DFT results

N12 gives Rb2LiAlF6 (Fm-3m) a conventional cell volume (Z = 4) of 521.0 Å³. r2SCAN gives GaSnO3 (P-31m) a conventional cell volume (Z = 2) of 147.5 Å³. EAM (force field) gives FePd (Pm-3m) (remark: not the ground state) a conventional cell volume of 26.29 Å³ and a number of formula units Z of 1. PBE+U gives Sr₃Mn₂O₆ (R3̄c) a conventional cell volume (hexagonal axes) of 907.5 Å³ and a number of atoms in the cell of 66. PBEsol predicts that MgYAl4 (P-3m1) has a conventional cell volume (12 atoms) of 229.1 Å³. MACE-MPA-0 (machine-learned potential) gives La₂As₄O₈BrCl (I4/mmm) a conventional cell volume of 500.1 Å³ and a number of atoms in the cell of 32. HSE06 predicts that Ca3Al2As4 (C2/c) has a conventional cell volume of 873.8 Å³ and a number of atoms in the cell of 36. r²SCAN+D3(BJ) predicts that In₅NP₃As (Imm2) has a conventional cell volume of 470.7 Å³ and a number of atoms in the cell of 20. r2SCAN predicts that AgHfF₆ (Fm3̄m) has a conventional cell volume of 594.6 Å³ and a number of atoms in the cell of 32. r²SCAN+rVV10 predicts that CsBaSbSe4 (P21/m) has a conventional cell volume of 505.1 Å³ and a number of formula units Z of 2. r2SCAN gives TaNbC2 (I41/amd) a conventional cell volume (16 atoms) of 178.9 Å³. r²SCAN+U predicts that Ba₃Fe₂O₇ (I4/mmm) has a conventional cell volume of 335.0 Å³, a number of atoms in the cell of 24 and a volume per atom of 13.96 Å³. r²SCAN+rVV10 gives CuNbMo₂Se₆ (Pm) a conventional cell volume (Z = 4) of 792.0 Å³. HSE06 predicts that YPtP (P6̄m2) has a conventional cell volume (3 atoms) of 56.72 Å³. r2SCAN gives monoclinic K₂TeCl₆ a conventional cell volume (Z = 2) of 536.4 Å³. PET-MAD-S 1.6 (machine-learned potential) gives Zn₃Al₃Sb₂AsSe₃ (Cm) a conventional cell volume (Z = 2) of 602.1 Å³ and a volume per atom of 25.09 Å³. LC-ωPBE predicts that Tl2SBr5Cl (I4mm) has a conventional cell volume (18 atoms) of 536.8 Å³ and a volume per atom of 29.82 Å³. PBE gives Hf₃N₂O₃ (Cmcm) a conventional cell volume of 450.3 Å³ and a number of formula units Z of 4. PET-OMat-S (machine-learned potential) predicts that Mg₄MnSe₂Te₃ (Imm2) (remark: not the ground state) has a conventional cell volume of 616.5 Å³ and a number of atoms in the cell of 20. rev-vdW-DF2 gives PF₅ (P6₃/mmc) a conventional cell volume of 156.7 Å³ and a number of atoms in the cell of 12. r²SCAN+SOC predicts that Rb4ClBr3 (Pm-3m) has a conventional cell volume of 322.3 Å³ and a number of formula units Z of 1. MACE-MPA-0 (machine-learned potential) gives RuCo₂NiGe₄ (Pm) a conventional cell volume of 111.6 Å³, a number of atoms in the cell of 8 and a volume per atom of 13.94 Å³. PW91 gives B2 AuZn (Pm-3m) a conventional cell volume (2 atoms) of 32.54 Å³. LDA gives 2H-WSSe (P63mc) a conventional cell volume (Z = 2) of 109.9 Å³.